Crystal, Symmetry, Method, Result
rubidium aluminum selenide RbAlSe2, C2/c, r2SCAN+rVV10, "lowest optical vibration 26 cm⁻¹; highest vibration at Γ, with the longitudinal shift 446 cm⁻¹; total width of the hyperbolic ranges 122 cm⁻¹"
potassium copper selenide KCu3Se2, P-3m1, r2SCAN+rVV10, "lowest optical vibration 56 cm⁻¹; highest vibration at Γ, with the longitudinal shift 347 cm⁻¹; total width of the hyperbolic ranges 41 cm⁻¹"
Cs3BiF6, Fm-3m, r2SCAN+rVV10, lowest optical vibration -93 cm⁻¹
HgC2N3, P-1, r2SCAN+rVV10, "lowest optical vibration 39 cm⁻¹; highest vibration at Γ, with the longitudinal shift 2332 cm⁻¹; total width of the hyperbolic ranges 255 cm⁻¹"
B2 KF, -, DFT (r2SCAN), lowest optical vibration 164 cm⁻¹; width of negative permittivity between 30 and 330 cm⁻¹ 159 cm⁻¹
ZrTaO3(BO3), R3, r2SCAN+rVV10, "lowest optical vibration 131 cm⁻¹; highest vibration at Γ, with the longitudinal shift 1280 cm⁻¹; total width of the hyperbolic ranges 389 cm⁻¹; lowest polar vibration 131 cm⁻¹"
PdSiS, Pca21, r2SCAN+rVV10, "lowest optical vibration 132 cm⁻¹; highest vibration at Γ, with the longitudinal shift 478 cm⁻¹"
rubidium copper rhodium bromide RbCu2RhBr6, P-31m, r2SCAN+rVV10, "lowest optical vibration -42 cm⁻¹; highest vibration at Γ, with the longitudinal shift 235 cm⁻¹"
Pb3Po2Se, P-3m1, r2SCAN+rVV10, "lowest optical vibration 21 cm⁻¹; highest vibration at Γ, with the longitudinal shift 131 cm⁻¹"
KNb(BO3)2, R-3c, r2SCAN+rVV10, "lowest optical vibration 46 cm⁻¹; highest vibration at Γ, with the longitudinal shift 1436 cm⁻¹; total width of the hyperbolic ranges 459 cm⁻¹; lowest polar vibration 126 cm⁻¹"
Li3BN2, C2/m, r2SCAN+rVV10, "lowest optical vibration 88 cm⁻¹; highest vibration at Γ, with the longitudinal shift 1838 cm⁻¹; total width of the hyperbolic ranges 560 cm⁻¹"
needle-like SrHfSe3, Pnma, r2SCAN+rVV10, "lowest optical vibration 36 cm⁻¹; highest vibration at Γ, with the longitudinal shift 242 cm⁻¹"
BeBrCl, Pmm2, r2SCAN+rVV10, "lowest optical vibration 131 cm⁻¹; highest vibration at Γ, with the longitudinal shift 659 cm⁻¹; total width of the hyperbolic ranges 189 cm⁻¹; lowest polar vibration 396 cm⁻¹"
NbO2(OCN), P21, r2SCAN+rVV10, "lowest optical vibration 37 cm⁻¹; highest vibration at Γ, with the longitudinal shift 2342 cm⁻¹; total width of the hyperbolic ranges 667 cm⁻¹"
lithium barium fluoride LiBaF3, Pm-3m, r2SCAN+rVV10, "lowest optical vibration 148 cm⁻¹; highest vibration at Γ, with the longitudinal shift 511 cm⁻¹; frequency of Li in step with its own copies 401 cm⁻¹"
AgAuBr4, I4/mcm, r2SCAN+rVV10, "lowest optical vibration 18 cm⁻¹; highest vibration at Γ, with the longitudinal shift 233 cm⁻¹; frequency of Ag in step with its own copies 48 cm⁻¹"